Calculated properties

[r2SCAN] MgBi₄O₈ in #2, (010)-oriented surface, half a plane of Bi termination above O: specific surface energy = 0.59 J m-2
[r2SCAN+rVV10] Ra₂OI₂ in #72: calculated min. direct gap (incl. SOC) = 3.28 eV
[r2SCAN+rVV10] CaAgTl₂Cl₅ in #36: average Bader charge of Tl = 0.75 e, average Bader charge of Ag = 0.57 e, average Bader charge of Ca = 1.60 e, average Bader charge of Cl = -0.73 e
[r2SCAN] Cu₂Yb in #194: reflectance (λ = 450 nm) = 53 %, reflectance (λ = 550 nm) = 58 %, reflectance (λ = 633 nm) = 66 %, reflectance (λ = 650 nm) = 67 %
[r2SCAN] CuZnS2 in R3m: Fermi-level density of states = 0.46 per eV per atom
[r2SCAN] Ag2Pd14Te9 in I4/m: ε2 at 3 eV excluding the intraband (Drude) term = 8.6, ε2 at 5 eV excluding the intraband (Drude) term = 6.4
[MVS] Ni₂FeTe₄ in #12: magnetization M = 0.26 μ_B/atom
[HSE06+D3] H6O2ICl in R3m, -1% biaxial strain in the (0001) plane: calculated band gap = 5.63 eV
[r2SCAN] CaNa₄SI₄ in #139: bulk modulus K = 22 GPa
[r2SCAN+rVV10 with HSE06 band edges] Mg2Al2S5 in P-3m1, Be on Al's site (remark: further charges may be stable): emission linewidth at room temperature for electron capture by the 0 charge state = 0.47 eV
[r2SCAN] La₂SSe₂ in #71: volume per atom = 33.8 A^3/atom
[r2SCAN] TlMoO2(PO4) in Fddd, (011) surface (remark: perhaps lowered by a distortion): specific surface energy = 0.32 J m-2
[r2SCAN+U] Ag5Cu3HP4O16 in C2/c: 4d orbital population per Ag atom (occupied states) = 9.9, DOS-weighted average of E − E_VBM over occupied Ag 4d states = -1.41 eV, 3d orbital population per Cu atom (occupied states) = 9.2, DOS-weighted average of E − E_VBM over occupied Cu 3d states = -3.87 eV, 1s orbital population per H atom (occupied states) = 0.4, DOS-weighted average of E − E_VBM over occupied H 1s states = -9.32 eV
[PBEsol] Ga12Sn3Sb6TeS2 in Fmm2: highest Γ-point phonon frequency of the simulation cell = 251.9 cm⁻¹, mixing energy relative to Ga₄SnSb₂Te and Ga₄SnSb₂S in the Fmm2 structure = -4.712 meV per atom, isotropic Poisson ratio (VRH) = 0.286, longitudinal sound speed in the polycrystalline material = 3.852 km s⁻¹, vt (polycrystal) = 2.108 km s⁻¹, elastic Debye temperature θD = 232.0 K
[r2SCAN+D3(BJ)] Hf2VS4Se2 in C2/m, sheet, 1 layer: cleaving energy = 0.37 J m-2
[r2SCAN] zinc-blende AlAs in #216, diffusion of the P_As-V_As complex, q=-1: migration barrier for 3D percolation = 2.57 eV, highest solute-jump saddle-point energy Esp = 2.57 eV
[r2SCAN with HSE06 band edges] palmierite-type V₂Ba₃O₈, La_Ba defect, site 6c at 0 0 0.21 (remark: further charges may be stable): number of unpaired spins in charge state +1 = 0.00, number of unpaired spins in charge state 0 = 1
[r2SCAN+U] Nb₃CrSr₄O₁₂ in #229: average Bader charge of Sr = 1.64 e, average Bader charge of Cr = 1.88 e, average Bader charge of Nb = 2.61 e, average Bader charge of O = -1.35 e
[HSE06] BeZnGe₂Bi₄ in #82: mean density of states in a window of roughly ±0.2 eV centred on EF = 0.028 states/eV per atom
[r2SCAN + SOC] MgBaF₄ in #63, holes (remark: The holes are so heavy that they may hop rather than move in bands, which the calculation assumes): thermoelectric power (TEP) at room temperature with doping of 1e+18 per cubic centimetre = 811 uV/K, thermoelectric power (TEP) at room temperature with doping of 1e+19 per cubic centimetre = 613 uV/K, thermoelectric power (TEP) at room temperature with doping of 1e+20 per cubic centimetre = 416 uV/K, thermoelectric power (TEP) at room temperature with doping of 1e+21 per cubic centimetre = 228 uV/K
[r2SCAN] Sc2Pd9Sb in P4/mmm: N_3d(EF) of Sc in states/(eV·Sc atom) = 0.19, N_4d(EF) of Pd in states/(eV·Pd atom) = 0.10, N_5s(EF) of Sb in states/(eV·Sb atom) = 0.013, N_5p(EF) of Sb in states/(eV·Sb atom) = 0.21
[r2SCAN+rVV10] C₁₃H₁₄N₂O₂ in #2: E_hull = 161 meV per atom, cohesion energy = 4.97 eV atom⁻¹, calculated density = 1.39 g/cc
[r2SCAN] Au₃Pd₂Gd in #44: saturation magnetisation μ_0M_s = 0.74 T, degree of spin polarisation at the Fermi energy = 17 %
[r2SCAN+rVV10] PuK₂Cl₅ in #62: electron DOS mass mde = 8.8 m_e, effective density of states in the conduction band at room temperature = 6.6e+20 cm⁻³, energy difference from the first conduction band to the next with the same spin = 0.00 eV, spin splitting between the conduction band edges = 1.61 eV, hole density-of-states effective mass = 23 m_e, VB effective density of states at room temperature = 2.8e+21 cm⁻³
[r2SCAN] Ba2ScSbO6 in Fm-3m, +1.5% biaxial strain in the (001) plane (remark: without LO-TO splitting): highest phonon wavenumber at q = 0 (without LO–TO splitting) = 731 cm⁻¹
[r2SCAN+rVV10] In₂MoO₁₀Te₂ in #14: enthalpy of formation = -1.68 eV atom⁻¹
[r2SCAN shifted to the HSE06 gap] BaCrSeO6 in C2: direct absorption onset at α = 1 μm⁻¹ = 2.89 eV, calculated E_onset − Eg = 0.00 eV, direct absorption onset at α = 10 μm⁻¹ = 4.33 eV, coefficient of direct absorption for 589 nm light = 0.00 per μm, limiting efficiency of a 0.5-micrometre-thick solar cell based on the direct absorption spectrum = 4.2 %
[r2SCAN] AuRhMg₃ in #63: 4d orbital population per Rh atom (occupied states) = 9.0, occupied Rh 4d band center relative to the Fermi level = -2.00 eV, 5d orbital population per Au atom (occupied states) = 9.8, occupied Au 5d band center relative to the Fermi level = -5.35 eV
[r2SCAN+rVV10 with HSE06 band edges] film of rhombohedral Pt₃Te₄(0001) on wurtzite-stannite Cu₂CdSiS₄(110) (remark: this method failed a lab check: a barrier's change between two metals on one substrate): Schottky barrier to the conduction band = 1.61 eV, Schottky barrier to the valence band = 0.75 eV
[r2SCAN] Ta/O-terminated diamond(110) Schottky junction: specific interfacial energy = -4.08 J m-2
[r2SCAN] Y2PtGeSi in C2/m: shear modulus = 57.7 GPa, elastic modulus (E) = 146 GPa, ν = 0.26, calculated density = 7.73 g/cc, bulk modulus = 101 GPa, universal anisotropic index = 0.27
[r2SCAN+rVV10 with HSE06 band edges] In3AsSe6 in P-1, F on Se's site, site 2i at 0.26 0.95 0.09, in the growth that favours it most: defect formation enthalpy with the Fermi energy at midgap = 0.69 eV